First-principles data

According to HSE06, the point defect Al_{Mg} in tetragonal In₃Pd₄Mg [I4/mmm] (on 1 of 4 sublattice sites) has a density of states within about 0.4 eV of the Fermi energy of 0.266 states/eV per atom.